Simulation summary

* CsCl-type MgAu: EAM (force field) unit-cell volume (Z = 1) 38.17 Å³, volume per atom 19.09 Å³
* Li5CdCu4 (Cmmm): PET-OMat-S (machine-learned potential) unit-cell volume (20 atoms) 288.0 Å³, volume per atom 14.40 Å³